Computed values

Q: What does r2SCAN give for Ir-193 Mossbauer data on SrTiTaIr2 intermetallic (I-4m2, no. 119)?
A: The isomer shift against Ir metal (Ir) is 2.83 mm/s.

Task: estimate the PBEsol+DMFT result for Ni5PtAl2 intermetallic (I4/mmm, no. 139).
Answer: calculated band gap 0.00 eV

Task: estimate the r2SCAN result for shandite-type Tl2Ni3S2.
Answer: unscreened plasma energy of free electrons 2.83 eV, least unscreened plasma energy over polarisations 2.34 eV, lowest plasmon 7.96 eV, sunlight absorbed by an opaque piece 50 %, daylight through a 10 nm film 37 % and width of hyperbolic range 0.00 eV

Task: estimate the HSE06 result for F on O's site next to F on O's site in alpha-quartz GeO2 (P3121) (remark: shallow levels aren't counted).
Answer: highest stable charge 2 e and lowest stable charge -2 e

Q: What does HSE06 with spin–orbit coupling give for p-type carriers in ordered Hg0.2Cd0.8Se (R3m, no. 160)?
A: The Seebeck coefficient at 900 K (doping 1e+18 per cm³) is 537 μV/K, the Seebeck coefficient at 900 K (doping 1e+19 per cm³) is 414 μV/K, the Seebeck coefficient at 900 K (doping 1e+20 per cm³) is 230 μV/K and the Seebeck coefficient at 900 K (doping 1e+21 per cm³) is 102 μV/K.

Q: What does r2SCAN give for CsCd2 (Imma)?
A: The nearest neighbours (Cd–Cd) is 3.04 Å and the nearest neighbours (Cs–Cd) is 3.80 Å.

Q: What does r²SCAN with spin–orbit coupling give for magnesium mercury selenide (MgHg2Se3) (Imm2, no. 44)?
A: The r2SCAN gap with the coupling is 0.45 eV.

Task: estimate the r2SCAN result for LaFe2Al intermetallic (Pmma, no. 51).
Answer: mean Bader basin volume (La) 23.5 Å³, mean Bader basin volume (Fe) 16.2 Å³ and mean Bader basin volume (Al) 20.8 Å³

Task: estimate the HSE06 result for ordered ZnSi0.75Ge0.25O3 (P-1, no. 2) (at 10 GPa).
Answer: lattice constant a 4.803 Å, lattice constant b 4.904 Å, lattice constant c 6.978 Å, density 6.168 g/cm³, mean distance to the nearest neighbour 1.816 Å and shortest distance from O to its first shell of neighbours 1.744 Å

Task: estimate the HSE06 result for rubidium barium actinium fluoride (RbBa2AcF8) (I-4m2, no. 119).
Answer: calculated band gap 8.61 eV

Task: estimate the r2SCAN result for scandium copper silicide (ScCu3Si2) (Immm, no. 71).
Answer: permittivity at 633 nm (ε1) 4.8 and permittivity at 633 nm (ε2) 25

Task: estimate the r2SCAN result for rubidium copper tantalum selenide (Rb2CuTaSe4) (Fddd, no. 70).
Answer: density 4.81 g/cm³, energy above competing phases -11 meV/atom and cohesive energy 4.07 eV/atom